DFT results

| compound | symmetry | theory | remark | result |
|---|---|---|---|---|
| hexagonal CeYCo6B4 | P6/mmm | PBEsol | - | unit cell volume 127.2 Å³; number of formula units Z 1 |
| Ba6PbGe14Si9O54 | Pm | r²SCAN | - | volume of the unit cell 1155 Å³; number of atoms in the cell 84; volume per atom 13.75 Å³ |
| monoclinic Nb4W3Mo4 | C2/m | PBEsol | - | volume of the unit cell (22 atoms) 354.4 Å³ |
| CaMgIrGe2 | I-4m2 | r²SCAN | - | unit cell volume 188.9 Å³; number of formula units Z 2 |
| W3GaAl3Ge2 | C2 | r²SCAN | - | unit-cell volume (Z = 2) 269.3 Å³ |
| Y2ZnS4 thiospinel | - | r²SCAN | - | conventional cell volume (56 atoms) 1322 Å³; volume per atom 23.60 Å³ |
| tetragonal yttrium disilicide | - | rev-vdW-DF2 | - | volume of the unit cell 229.1 Å³; number of atoms in the cell 12 |
| monoclinic MgB2Se2S2 | Cm | PBEsol | - | volume of the conventional unit cell 256.4 Å³; number of formula units Z 2 |
| chalcopyrite BeGeAs2 | - | r²SCAN | - | unit cell volume 316.3 Å³; number of formula units Z 4 |
| orthorhombic Sn2Ge2SSe3 | Cmmm | r²SCAN | - | unit cell volume 385.9 Å³; number of formula units Z 2 |
| NbMo3C3 | Pm-3m | r²SCAN | - | cell volume V (7 atoms) 81.13 Å³ |
| Li2PbGeS4 | I-42m | r2SCAN+rVV10 | - | cell volume 329.3 Å³; number of formula units Z 2 |
| cubic NbRh3B | Pm-3m | PET-MAD-S 1.6 (machine-learned potential) | - | cell volume V 67.85 Å³; number of atoms in the cell 5 |
| rhombohedral Sc2AlGaO6 | R3 | PBE | - | cell volume (hexagonal axes) 316.7 Å³; number of atoms in the cell 30 |
| monoclinic Sc3ZrN3 | C2/m | r²SCAN | - | cell volume V 375.2 Å³; number of formula units Z 4 |
| cubic gallane | Fd-3m | r²SCAN | - | volume of the conventional unit cell (64 atoms) 777.9 Å³ |
| Y3Fe3Co10C2 | P6/mmm | PBE | - | cell volume (18 atoms) 230.9 Å³; volume per atom 12.83 Å³ |
| hexagonal Ir2Si | P63/mmc | PBEsol | - | unit cell volume (6 atoms) 80.89 Å³; volume per atom 13.48 Å³ |
| Li2TlAsS4 | I-42m | r²SCAN | - | volume of the conventional unit cell (Z = 2) 361.0 Å³ |
| hexagonal SrAlGe | P-6m2 | PBE | - | cell volume V (3 atoms) 77.82 Å³ |
| NiCu3As2 | P4mm | r²SCAN | - | unit cell volume 80.64 Å³; number of atoms in the cell 6 |
| Ag2BrCl | Cmmm | GFN1-xTB (tight binding) | doubtful: it relaxed to a cell whose proportions differ from the given one's by over 8% | unit cell volume 491.1 Å³; number of formula units Z 4 |
| zinc-blende CdSe | F-43m | PBE | - | cell volume V (8 atoms) 239.5 Å³ |
| tetragonal ZrMnAu2 | P4/nmm | r²SCAN | - | unit cell volume 146.4 Å³; number of atoms in the cell 8 |
| rhombohedral Ta2VB4C | R-3m | r²SCAN | - | volume of the conventional unit cell (hexagonal axes) 437.3 Å³; number of formula units Z 6; volume per atom 9.110 Å³ |
| zabuyelite (lithium carbonate) | C2/c | PET-OMAD-S (machine-learned potential) | - | volume of the unit cell (Z = 4) 233.5 Å³ |
| rock-salt YbSe | Fm-3m | HSEsol | - | conventional cell volume (Z = 4) 203.3 Å³ |
| monoclinic Na2Cu2ZrTe4 | C2/m | HSE06 | - | unit cell volume 467.8 Å³; number of atoms in the cell 18 |
| LaRh3SnS2 | R-3m | PBE | - | unit cell volume (hexagonal axes, Z = 3) 423.4 Å³; volume per atom 20.16 Å³ |
| Si2Ge3C | Cm | vdW-DF3-opt2 | - | volume of the conventional unit cell 210.1 Å³; number of formula units Z 2; volume per atom 17.51 Å³ |
| orthorhombic MnScN2 | Pmmn | r²SCAN | - | unit cell volume 82.96 Å³; number of formula units Z 2; volume per atom 10.37 Å³ |
| cubic In4AsP3 | P-43m | GFN1-xTB (tight binding) | - | cell volume (8 atoms) 215.4 Å³ |